First-principles data

Within PBE, PaNTe (P4/nmm) is found to have a conventional cell volume (6 atoms) of 137.2 Å³.

MgHgIrCu3 (R3m) was studied in r2SCAN, where its volume of the unit cell (hexagonal axes, Z = 3) equals 266.2 Å³.

Tl2BaO2 (R-3m) was studied in r2SCAN+rVV10, where its volume of the conventional unit cell (hexagonal axes) equals 333.6 Å³ and its number of atoms in the cell equals 15.

Sr2CaPd3Sb4 (P-4m2) was studied in r2SCAN+rVV10, where its cell volume V equals 252.5 Å³, its number of atoms in the cell equals 10 and its volume per atom equals 25.25 Å³.

Y5InN6 (P2/m) was studied in PET-MAD-S 1.6 (machine-learned potential), where its volume of the unit cell (Z = 1) equals 172.6 Å³.

Within MACE-MPA-0 (machine-learned potential), LuAlO3 (R-3c) is found to have a volume of the conventional unit cell (hexagonal axes) of 299.6 Å³ and a number of formula units Z of 6.

TaAu5 (P-62m) was studied in PET-OMat-S (machine-learned potential), where its unit-cell volume (6 atoms) equals 106.1 Å³.

Ti3Sn (Pm-3m) was studied in vdW-DF2, where its unit cell volume equals 75.87 Å³ and its number of atoms in the cell equals 4.

Within BLYP, LaPd2Ga (P63/mmc) is found to have a conventional cell volume of 177.7 Å³ and a number of formula units Z of 2.

bismuth orthoniobate (BiNbO4) (Cmmm) was studied in r2SCAN, where its conventional cell volume equals 169.4 Å³ and its number of atoms in the cell equals 12.

TaNiAgAl (F-43m) was studied in HSE12, where its unit cell volume (16 atoms) equals 236.6 Å³ and its volume per atom equals 14.79 Å³.

Ge2Sb2Te2Se3 (P3m1) was studied in vdW-DF3-opt2, where its unit cell volume (Z = 1) equals 243.4 Å³.